Computed values

TeS [P1], -1% biaxial strain in the (001) plane
functional: GGA-PBEsol
remark: doubtful
direction-averaged optical dielectric constant: 23.79
static refractive index n(0) averaged over directions: 4.878

GeSr₄Te₅ [I4/mmm]
functional: GGA-PBEsol
remark: doubtful
direction-averaged optical dielectric constant: 10.91
static refractive index n(0) averaged over directions: 3.303

Pb2AlTaO6 [Fm-3m]
functional: GGA-PBEsol
direction-averaged optical dielectric constant: 6.582
static refractive index n(0) averaged over directions: 2.566
extraordinary minus ordinary refractive index: 0.000

Li₃SbSe₂Te₂ [Cmm2]
functional: GGA-PBEsol
remark: doubtful
direction-averaged optical dielectric constant: 4.771
static refractive index n(0) averaged over directions: 2.184

B₃Ca₅FO₉ [Cm], at 6 GPa
functional: GGA-PBEsol
direction-averaged optical dielectric constant: 3.045
static refractive index n(0) averaged over directions: 1.745

Cs₂Li₄PSb [Pmm2]
functional: r2SCAN+D4
remark: doubtful
direction-averaged optical dielectric constant: 5.505
static refractive index n(0) averaged over directions: 2.346

Mg4ZrSnO8 [P2/m]
functional: DFT-LDA
direction-averaged optical dielectric constant: 3.654
static refractive index n(0) averaged over directions: 1.911

Al₄GeHfO₁₀ [Amm2]
functional: r2SCAN+D3(BJ)
direction-averaged optical dielectric constant: 3.282
static refractive index n(0) averaged over directions: 1.812

Ag₂Hg₂S₅Sc₂Te [P1]
functional: GGA-PBEsol
remark: doubtful
direction-averaged optical dielectric constant: 8.665
static refractive index n(0) averaged over directions: 2.944